Simulation summary

DFT (r2SCAN) gives hexagonal HgPdPr in P-62m, hexagonal a states at the Fermi level per eV per atom of its element (Pr 5d) of 1.14, a states at the Fermi level per eV per atom of its element (Pd 4d) of 0.15 and a states at the Fermi level per eV per atom of its element (Hg 5d) of 0.020.
DFT (r2SCAN) predicts that Pt6AgAuB2 in P6/mmm has a states at the Fermi level per eV per atom of its element (Pt 5d) of 0.37, a states at the Fermi level per eV per atom of its element (Ag 4d) of 0.050, a states at the Fermi level per eV per atom of its element (Au 5d) of 0.12 and a states at the Fermi level per eV per atom of its element (B 2p) of 0.15.
DFT (r2SCAN) predicts that Sc2PdAgGa4 in Amm2 has a states at the Fermi level per eV per atom of its element (Sc 3d) of 0.60, a states at the Fermi level per eV per atom of its element (Pd 4d) of 0.10, a states at the Fermi level per eV per atom of its element (Ag 4d) of 0.051, a states at the Fermi level per eV per atom of its element (Ga 4s) of 0.017 and a states at the Fermi level per eV per atom of its element (Ga 4p) of 0.16.
DFT (r2SCAN) gives orthorhombic NiCa3P2 in Pnma, orthorhombic a states at the Fermi level per eV per atom of its element (Ca 3d) of 0.097, a states at the Fermi level per eV per atom of its element (Ni 3d) of 0.17 and a states at the Fermi level per eV per atom of its element (P 3p) of 0.060.
DFT (r2SCAN) predicts that tetragonal MoLa2C2 in P4_2/mnm, tetragonal has a states at the Fermi level per eV per atom of its element (La 5d) of 0.42, a states at the Fermi level per eV per atom of its element (La 4f) of 0.10, a states at the Fermi level per eV per atom of its element (Mo 4d) of 0.84 and a states at the Fermi level per eV per atom of its element (C 2p) of 0.16.
DFT (r2SCAN) predicts that tetragonal Ga4Ni5V in P4/mmm, tetragonal has a states at the Fermi level per eV per atom of its element (V 3d) of 1.08, a states at the Fermi level per eV per atom of its element (Ni 3d) of 0.55, a states at the Fermi level per eV per atom of its element (Ga 4s) of 0.039 and a states at the Fermi level per eV per atom of its element (Ga 4p) of 0.22.
DFT (r2SCAN) gives monoclinic ZnAg3Ca6 in P2_1/m, monoclinic a states at the Fermi level per eV per atom of its element (Ca 3d) of 0.58, a states at the Fermi level per eV per atom of its element (Ag 4d) of 0.023 and a states at the Fermi level per eV per atom of its element (Zn 3d) of 0.006.
DFT (r2SCAN) predicts that cubic Be4PtLi in F-43m, cubic has a states at the Fermi level per eV per atom of its element (Pt 5d) of 0.23.
DFT (r2SCAN) gives orthorhombic Zr4HfN6 in Cmcm, orthorhombic a states at the Fermi level per eV per atom of its element (Hf 5d) of 0.17, a states at the Fermi level per eV per atom of its element (Zr 4d) of 0.47 and a states at the Fermi level per eV per atom of its element (N 2p) of 0.089.
r²SCAN+rVV10 predicts that orthorhombic IrY10Sb5 in Pmc2_1, orthorhombic has a states at the Fermi level per eV per atom of its element (Y 4d) of 0.76, a states at the Fermi level per eV per atom of its element (Ir 5d) of 0.19, a states at the Fermi level per eV per atom of its element (Sb 5s) of 0.009 and a states at the Fermi level per eV per atom of its element (Sb 5p) of 0.098.
DFT (r2SCAN) predicts that Sr2Rh5Zn12 in R-3m has a states at the Fermi level per eV per atom of its element (Sr 4d) of 0.96, a states at the Fermi level per eV per atom of its element (Rh 4d) of 1.11 and a states at the Fermi level per eV per atom of its element (Zn 3d) of 0.015.
DFT (r2SCAN) predicts that tetragonal AlZnBaGe2 in I-4m2, tetragonal has a states at the Fermi level per eV per atom of its element (Ba 5d) of 0.23, a states at the Fermi level per eV per atom of its element (Zn 3d) of 0.020, a states at the Fermi level per eV per atom of its element (Al 3p) of 0.079, a states at the Fermi level per eV per atom of its element (Ge 4s) of 0.031 and a states at the Fermi level per eV per atom of its element (Ge 4p) of 0.55.
r²SCAN+U gives monoclinic Ce2Tl5F12 in C2/m, monoclinic a states at the Fermi level per eV per atom of its element (Tl 6s) of 0.00, a states at the Fermi level per eV per atom of its element (Tl 6p) of 0.001, a states at the Fermi level per eV per atom of its element (Ce 5d) of 0.001, a states at the Fermi level per eV per atom of its element (Ce 4f) of 4.90 and a states at the Fermi level per eV per atom of its element (F 2p) of 0.014.
DFT (r2SCAN) gives hexagonal Cr3GeC2 in P6_3/mmc, hexagonal a states at the Fermi level per eV per atom of its element (Cr 3d) of 0.95, a states at the Fermi level per eV per atom of its element (Ge 4s) of 0.036, a states at the Fermi level per eV per atom of its element (Ge 4p) of 0.38 and a states at the Fermi level per eV per atom of its element (C 2p) of 0.25.
DFT (r2SCAN) predicts that monoclinic Pd8Mn2Ta in C2/m, monoclinic has a states at the Fermi level per eV per atom of its element (Ta 5d) of 0.98, a states at the Fermi level per eV per atom of its element (Mn 3d) of 0.25 and a states at the Fermi level per eV per atom of its element (Pd 4d) of 0.27.
DFT (r2SCAN) predicts that rhombohedral SnCuRu2Sc4 in R-3m, rhombohedral has a states at the Fermi level per eV per atom of its element (Sc 3d) of 0.46, a states at the Fermi level per eV per atom of its element (Ru 4d) of 0.63, a states at the Fermi level per eV per atom of its element (Cu 3d) of 0.17, a states at the Fermi level per eV per atom of its element (Sn 5s) of 0.092 and a states at the Fermi level per eV per atom of its element (Sn 5p) of 0.25.
DFT (r2SCAN) gives BaRh2Ga2 in I4/mmm a states at the Fermi level per eV per atom of its element (Ba 5d) of 0.30, a states at the Fermi level per eV per atom of its element (Rh 4d) of 0.20, a states at the Fermi level per eV per atom of its element (Ga 4s) of 0.047 and a states at the Fermi level per eV per atom of its element (Ga 4p) of 0.27.
r²SCAN+U predicts that trigonal Pt2NiO6 in P-31m, trigonal has a states at the Fermi level per eV per atom of its element (Ni 3d) of 0.11, a states at the Fermi level per eV per atom of its element (Pt 5d) of 0.38 and a states at the Fermi level per eV per atom of its element (O 2p) of 0.32.
DFT (r2SCAN) gives orthorhombic In2Ir2RhY3Ge in Amm2, orthorhombic a states at the Fermi level per eV per atom of its element (Ge 4p) of 0.49.
DFT (r2SCAN) predicts that cubic ZnPtTiMg in F-43m, cubic has a states at the Fermi level per eV per atom of its element (Ti 3d) of 1.33, a states at the Fermi level per eV per atom of its element (Pt 5d) of 0.18 and a states at the Fermi level per eV per atom of its element (Zn 3d) of 0.017.
DFT (r2SCAN) gives HfTi2S in Cmcm a states at the Fermi level per eV per atom of its element (Hf 5d) of 0.43, a states at the Fermi level per eV per atom of its element (Ti 3d) of 0.86 and a states at the Fermi level per eV per atom of its element (S 3p) of 0.025.
DFT (r2SCAN) gives monoclinic Al3Ag4 in Cm, monoclinic a states at the Fermi level per eV per atom of its element (Ag 4d) of 0.055 and a states at the Fermi level per eV per atom of its element (Al 3p) of 0.33.
DFT (r2SCAN) gives triclinic Au4Pd7Mg in P-1, triclinic a states at the Fermi level per eV per atom of its element (Pd 4d) of 0.63 and a states at the Fermi level per eV per atom of its element (Au 5d) of 0.14.
DFT (r2SCAN) predicts that orthorhombic Cr3Mo2W in Cmmm, orthorhombic has a states at the Fermi level per eV per atom of its element (W 5d) of 0.25, a states at the Fermi level per eV per atom of its element (Mo 4d) of 0.32 and a states at the Fermi level per eV per atom of its element (Cr 3d) of 0.51.